Computed values

rhombohedral CdMgS₂ [R3̄m, No. 166] by LDA → volume of the unit cell (hexagonal axes) 219.9 Å³, number of formula units Z 3
orthorhombic Co₂TeSeBr₂ [Pmm2, No. 25] by r2SCAN+rVV10 → cell volume V (Z = 1) 132.2 Å³
cubic SnAlPt [F4̄3m, No. 216] by r²SCAN → unit cell volume 234.5 Å³, number of atoms in the cell 12
monoclinic Ag₂NaRb₃As₂ [Pm, No. 6] by r2SCAN+rVV10 → cell volume 242.4 Å³, number of formula units Z 1, volume per atom 30.30 Å³
hexagonal Pb₃AgLa₅ [P6₃/mcm, No. 193] by PBE → cell volume 589.4 Å³, number of formula units Z 2, volume per atom 32.74 Å³
cubic GaNiMo₆ [Pm3̄, No. 200] by PBEsol → unit cell volume (Z = 1) 116.0 Å³
monoclinic Zr₅Te [C2/m, No. 12] by r²SCAN → unit cell volume 274.7 Å³, number of formula units Z 2
tetragonal CrScO₄ [I4₁/amd, No. 141] by HSE06 → unit cell volume (24 atoms) 277.4 Å³
L12 ZnPt₃ [Pm3̄m, No. 221] by PBEsol → volume of the conventional unit cell 58.21 Å³, number of atoms in the cell 4, volume per atom 14.55 Å³
rhombohedral GaInPAs [R3m, No. 160] by PBEsol → volume of the unit cell (hexagonal axes) 288.5 Å³, number of formula units Z 3
cadmium telluride (CdTe) by r²SCAN → cell volume (8 atoms) 282.0 Å³, volume per atom 35.26 Å³
rhombohedral VNaSe₂ [R3̄m, No. 166] by r2SCAN+rVV10 → unit cell volume (hexagonal axes, Z = 3) 247.2 Å³
orthorhombic Al₃GaIn₂P₆ [C222, No. 21] by r²SCAN → volume of the conventional unit cell 530.0 Å³, number of formula units Z 2, volume per atom 22.08 Å³
CsCuTe [P63/mmc] by PBEsol+U → volume of the conventional unit cell (6 atoms) 201.0 Å³
monoclinic Al₃Y₄Sr₄Ba₄SiO₁₇N₂F [Cm, No. 8] by r²SCAN → volume of the conventional unit cell (144 atoms) 2035 Å³
tetragonal ZnAg₃Sc₄ [P4/mmm, No. 123] by r²SCAN → unit cell volume (Z = 1) 156.5 Å³, volume per atom 19.56 Å³
RbK3Cl8 [P1] by PBEsol → unit-cell volume 386.0 Å³, number of formula units Z 1
SrBePF [P4/nmm] by r²SCAN → unit-cell volume (Z = 2) 130.6 Å³, volume per atom 16.33 Å³
monoclinic ScSbSe₃ [P2₁/m, No. 11] by rVV10 → volume of the conventional unit cell (10 atoms) 271.4 Å³
hexagonal dihafnium sulfide (Hf₂S) [P6₃/mmc, No. 194] by PBE → unit cell volume 117.2 Å³, number of atoms in the cell 6
ScPd5S [P4/mmm] by LDA → unit-cell volume (7 atoms) 103.9 Å³
hexagonal lanthana by MACE-MPA-0 (machine-learned potential) → cell volume V (Z = 1) 82.57 Å³, volume per atom 16.51 Å³
beta-silicon carbide by r2SCAN+D3(BJ) → volume of the unit cell (8 atoms) 81.81 Å³
PtNi3Al4 [P4/mmm] by r²SCAN → volume of the conventional unit cell 99.12 Å³, number of formula units Z 1